Simulation summary

* LaNi₅Si₂ (Immm, #71): r2SCAN interband imaginary permittivity ε″ at 0.5 eV 79, interband imaginary permittivity ε″ at 0.75 eV 54, interband imaginary permittivity ε″ at 1 eV 43, interband imaginary permittivity ε″ at 1.25 eV 35, interband imaginary permittivity ε″ at 1.5 eV 28, interband imaginary permittivity ε″ at 2 eV 17